orthorhombic CuIn₃Se₅ [Fdd2] by the study of doping limits (r2SCAN, against HSE06's band edges) → EF − EV at the p-type doping limit 0.05 eV, n-type doping limit below the CBM -0.19 eV